Computed values

## RuCu$_3$ in Pmmm, #47
PET-MAD-S 1.6 (machine-learned potential) results
lowest zone-center optical phonon frequency (negative if imaginary): 104.9 cm⁻¹

## CsNa2Au3Bi2 in R-3m
DFT (PBEsol) results
remark: doubtful: it relaxed to a cell whose proportions differ from the given one's by over 8%
lowest zone-center optical phonon frequency (negative if imaginary): 39.14 cm⁻¹

## W2TiCuAl8 in P312
DFT (PBEsol) results
lowest zone-center optical phonon frequency (negative if imaginary): 78.68 cm⁻¹
phonon-limited in-plane resistivity ρ$_{ab}$ at room temperature: 129.5 μΩ·cm
phonon resistivity ρ$_{ph}$ parallel to c at room temperature: 119.1 μΩ·cm
electron-phonon interaction constant lambda: 0.594
mean free path l$_e$ of conduction electrons at room temperature: 2.548 nm

## TaVSiC$_3$ in P3m1, #156
HSE06 hybrid DFT results
lowest zone-center optical phonon frequency (negative if imaginary): 101.8 cm⁻¹

## TaVMn in Imma, #74
PET-OMat-S (machine-learned potential) results
lowest zone-center optical phonon frequency (negative if imaginary): 142.7 cm⁻¹

## InSbSeTe$_2$ in C2/m, #12
rVV10 results
lowest zone-center optical phonon frequency (negative if imaginary): 39.02 cm⁻¹

## Ni2CuAl in I4/mmm, -1% biaxial strain in the (001) plane
r2SCAN meta-GGA results
lowest zone-center optical phonon frequency (negative if imaginary): 201.2 cm⁻¹

## CuAg$_2$In in I4/mmm, #139
HSE06 hybrid DFT results
lowest zone-center optical phonon frequency (negative if imaginary): 80.34 cm⁻¹

## Cd$_2$AsCl in I-42d, #122
HSE06 hybrid DFT results
lowest zone-center optical phonon frequency (negative if imaginary): 26.10 cm⁻¹

## Pb$_3$SnSe$_4$ in R-3m, #166, (0001) biaxial strain, ε$_∥$ = -3%, ε$_⊥$ = 0
CHGNet 0.3.0 (machine-learned potential) results
lowest zone-center optical phonon frequency (negative if imaginary): 23.64 cm⁻¹

## Sr$_2$LuAsO$_6$ in C2/m, #12
r2SCAN meta-GGA results
lowest zone-center optical phonon frequency (negative if imaginary): 31.50 cm⁻¹
average electronic part of the relative permittivity: 3.884
direction-averaged n(0): 1.971

## Mg$_2$Zn$_2$STe$_2$Se in Pm, #6, using the Cd$_2$Zn$_2$STe$_2$Se cell parameters
PET-OMAD-S (machine-learned potential) results
lowest zone-center optical phonon frequency (negative if imaginary): 40.05 cm⁻¹

## Al$_2$Ge$_2$O$_7$ in C2/m, #12
r2SCAN+D3(BJ) results
lowest zone-center optical phonon frequency (negative if imaginary): -88.15 cm⁻¹
average electronic part of the relative permittivity: 3.170
direction-averaged n(0): 1.780

## Mo$_3$Se$_3$S$_2$Te in P1, #1
r2SCAN+rVV10 results
lowest zone-center optical phonon frequency (negative if imaginary): 55.17 cm⁻¹

## MnCo$_2$Al$_4$ in R-3m, #166
DFT (PBEsol) results
remark: not the ground state
lowest zone-center optical phonon frequency (negative if imaginary): 146.0 cm⁻¹

## HfTaAl in Ima2, #46
MACE-MPA-0 (machine-learned potential) results
remark: doubtful: it relaxed to a cell whose proportions differ from the given one's by over 8%
lowest zone-center optical phonon frequency (negative if imaginary): 63.20 cm⁻¹

## Li$_3$Tl in Fm-3m, #225, pressure: 3 GPa
HSE06 hybrid DFT results
lowest zone-center optical phonon frequency (negative if imaginary): 213.8 cm⁻¹

## CoCu$_2$ in C2/m, #12, using the IrCu$_2$ cell parameters
PET-OMat-S (machine-learned potential) results
lowest zone-center optical phonon frequency (negative if imaginary): 103.6 cm⁻¹

## Ti4WCu3 in P4/mmm
MACE-MPA-0 (machine-learned potential) results
lowest zone-center optical phonon frequency (negative if imaginary): 72.98 cm⁻¹

## Au2Mg3 in R-3m
DFT (PBEsol) results
lowest zone-center optical phonon frequency (negative if imaginary): 37.03 cm⁻¹

## ZnBi$_2$ZrO$_6$ in R3, #146
DFT (PBEsol) results
lowest zone-center optical phonon frequency (negative if imaginary): 80.11 cm⁻¹
average electronic part of the relative permittivity: 6.206
direction-averaged n(0): 2.491
extraordinary minus ordinary refractive index: -0.106

## W$_5$Mo$_4$ in I4/mmm, #139, -2% biaxial strain parallel to (100)
PET-OMAD-S (machine-learned potential) results
lowest zone-center optical phonon frequency (negative if imaginary): 121.8 cm⁻¹

## Ag2GaBO4 in I-4, +0.75% biaxial strain in the (001) plane
DFT (PBEsol) results
lowest zone-center optical phonon frequency (negative if imaginary): 54.87 cm⁻¹

## Ag$_3$PS$_4$ in Pmn2$_1$, #31
MACE-MPA-0 (machine-learned potential) results
lowest zone-center optical phonon frequency (negative if imaginary): 22.45 cm⁻¹

## Pt3Pd3Ag3CdIn2 in Cmm2
DFT (PBEsol) results
lowest zone-center optical phonon frequency (negative if imaginary): 68.17 cm⁻¹

## HfRhNiCu in Pmmm, #47, +1.6% biaxial strain parallel to (001)
r2SCAN meta-GGA results
lowest zone-center optical phonon frequency (negative if imaginary): 128.9 cm⁻¹

## AlHBr in Immm, #71
DFT (PBEsol) results
lowest zone-center optical phonon frequency (negative if imaginary): -254.6 cm⁻¹

## Ir$_3$Ga$_2$Al in P4/mmm, #123
HSE06 hybrid DFT results
lowest zone-center optical phonon frequency (negative if imaginary): 73.81 cm⁻¹

## RbSiH$_2$ in C2, #5, +1% biaxial strain parallel to (100)
r2SCAN meta-GGA results
lowest zone-center optical phonon frequency (negative if imaginary): 55.62 cm⁻¹
average electronic part of the relative permittivity: 3.159
direction-averaged n(0): 1.777

## In$_2$SiSTe$_2$ in P3m1, #156
HSE06 hybrid DFT results
lowest zone-center optical phonon frequency (negative if imaginary): 38.64 cm⁻¹

## KYS2 in R-3m, -1% biaxial strain in the (11-20) plane
DFT (PBEsol) results
lowest zone-center optical phonon frequency (negative if imaginary): 109.7 cm⁻¹
average electronic part of the relative permittivity: 5.055
direction-averaged n(0): 2.248

## Ti$_5$W in P-1, #2
DFT (PBEsol) results
lowest zone-center optical phonon frequency (negative if imaginary): 111.2 cm⁻¹